Calculations on electron transport in Hf$_2$S$_6$Ti (C2/m) with r²SCAN with spin–orbit coupling (remark: The undoped crystal's own electrons and holes change the coefficient by 10 μV/K or more up to 10¹⁸ per cm³ at 600 K and up to 10¹⁹ at 900 K, and the second set's often at heavier doping and lower temperature too. Those values, of which some even have their sign reversed, hang on the gap, and on giving electrons and holes the same relaxation time. r2SCAN usually makes a gap too narrow. HSE06 gives these bands a gap of 1.28 eV) yield a 900 K Seebeck coefficient when doped to 1e+18 carriers per cubic centimeter of 64 μV/K, a 900 K Seebeck coefficient when doped to 1e+19 carriers per cubic centimeter of -274 μV/K, a 900 K Seebeck coefficient when doped to 1e+20 carriers per cubic centimeter of -344 μV/K and a 900 K Seebeck coefficient when doped to 1e+21 carriers per cubic centimeter of -160 μV/K.